At the hybrid DFT (HSE06) level, Cu2PdZn4 (space group I4/mmm) shows an elastic stiffness coefficient c33 of 118.3 GPa, an elastic stiffness coefficient c44 of 61.80 GPa, a Poisson's ratio νH in the Hill approximation of 0.324, an aggregate compressional wave velocity VP of 4.455 km/s, a speed of sound (shear waves, polycrystal) of 2.276 km/s and a Debye temperature (elastic) of 307.9 K.

At the RPBE level, pyrite iron disulfide (space group Pa-3) shows an elastic stiffness coefficient c33 of 368 GPa, an elastic stiffness coefficient c44 of 106 GPa and an elastic stiffness coefficient c66 of 106 GPa. In experiments on it, the C44 is 107 GPa (pyrite).

At the AM05 level, face-centered tetragonal indium shows an elastic stiffness coefficient c33 of 51.3 GPa, an elastic stiffness coefficient c44 of 7.3 GPa and an elastic stiffness coefficient c66 of 6.6 GPa. When In (I4/mmm) is measured, the C33 is 44.6 GPa (tetragonal, In type), the C44 is 6.55 GPa (single crystal, 293 K) and the C66 is 12.2 GPa (single crystal, 293 K).

According to hybrid DFT (HSE06), TaNb7 (space group I4/mmm) has an elastic stiffness coefficient c33 of 262.4 GPa, an elastic stiffness coefficient c44 of 20.45 GPa, a Poisson's ratio νH in the Hill approximation of 0.429, an aggregate compressional wave velocity VP of 4.795 km/s, a speed of sound (shear waves, polycrystal) of 1.693 km/s and a Debye temperature (elastic) of 219.1 K.